First-principles data

[SevenNet-l3i5 (machine-learned potential)] NaAu3ZrTe4 (Ima2): conventional cell volume (36 atoms) = 1163 Å³
[r2SCAN+U] NiWSiO6 (P1): conventional cell volume = 851.8 Å³, number of formula units Z = 8
[PET-OMat-S (machine-learned potential)] CaNi4Si2 (I4/mcm): conventional cell volume (Z = 4) = 381.1 Å³
[r2SCAN] Cs3AlTe3 (P2_1/c): conventional cell volume (28 atoms) = 1305 Å³
[GFN1-xTB (tight binding)] Ga5N4As (R3m): conventional cell volume (hexagonal axes, 30 atoms) = 450.5 Å³
[PBEsol] Hg2STe (R3m): conventional cell volume (hexagonal axes) = 359.7 Å³, number of formula units Z = 3
[rev-vdW-DF2] Sn4Ge4SeS3Te4 (Cm): conventional cell volume = 855.7 Å³, number of formula units Z = 2
[r2SCAN+rVV10] ZrVCrTl (F-43m): conventional cell volume (Z = 4) = 292.0 Å³
[MACE-MPA-0 (machine-learned potential)] CoNiCu (P4mm): conventional cell volume (6 atoms) = 67.74 Å³
[optB88-vdW] KVSe2 (C2/c): conventional cell volume (Z = 4) = 448.4 Å³
[PBEsol] Ba6SrCa5Mg4 (C2/m): conventional cell volume (32 atoms) = 1366 Å³
[PBEsol] HfZrO4 (hafnium zirconate) (P2_1/m): conventional cell volume = 131.3 Å³, number of atoms in the cell = 12
[PBEsol] ScAgSe2 (P2_12_12_1): conventional cell volume = 340.7 Å³, number of formula units Z = 4
[HSEsol] rock-salt PbTe (Fm-3m): conventional cell volume (Z = 4) = 267.2 Å³
[r2SCAN] ilmenite-type ZnMnO3: conventional cell volume (hexagonal axes) = 291.6 Å³, number of formula units Z = 6
[LDA] PbP (R3m): conventional cell volume (hexagonal axes) = 320.7 Å³, number of formula units Z = 6
[r2SCAN] TiTa2W5 (Pm): conventional cell volume = 130.5 Å³, number of formula units Z = 1
[r2SCAN] LaIrO3 (Pnma): conventional cell volume = 254.6 Å³, number of atoms in the cell = 20
[PBEsol] orthorhombic rhodium monogermanide: conventional cell volume = 119.4 Å³, number of formula units Z = 4
[GFN1-xTB (tight binding)] Pb4Se2STe (Cmmm): conventional cell volume = 418.2 Å³, number of atoms in the cell = 16
[r2SCAN] CuNiCoS4 (Imma): conventional cell volume = 425.9 Å³, number of formula units Z = 4, volume per atom = 15.21 Å³
[r2SCAN+rVV10] HfNbS2Te2 (P3m1): conventional cell volume (6 atoms) = 148.3 Å³
[PET-OMAD-S (machine-learned potential)] MgHg5S3Te3 (P3m1): conventional cell volume (Z = 1) = 354.2 Å³
[B3LYP] Ga2Al3PSb4 (R3m): conventional cell volume (hexagonal axes) = 850.3 Å³, number of atoms in the cell = 30
[PET-MAD-S 1.6 (machine-learned potential)] ZrPtS4 (Imma): conventional cell volume = 523.3 Å³, number of formula units Z = 4
[r2SCAN+U+rVV10] CsKCoBr4 (P2_1/m): conventional cell volume = 475.6 Å³, number of atoms in the cell = 14
[SevenNet-l3i5 (machine-learned potential)] La4Sc4SeS (C2/m): conventional cell volume = 531.6 Å³, number of formula units Z = 2
[TM] Mn3Sn (Pm-3m) (remark: not the ground state): conventional cell volume = 55.05 Å³, number of atoms in the cell = 4
[r2SCAN] AgCrSe2 (silver chromium diselenide) (P-3m1): conventional cell volume = 79.36 Å³, number of atoms in the cell = 4, volume per atom = 19.84 Å³
[HSE06] Zr3TiFe2As3 (Amm2): conventional cell volume (Z = 2) = 301.3 Å³, volume per atom = 16.74 Å³
[PBEsol] In4PAs3 (Amm2): conventional cell volume = 439.7 Å³, number of formula units Z = 2
[r2SCAN] wolframite nickel tungsten oxide (remark: not the ground state): conventional cell volume (12 atoms) = 127.2 Å³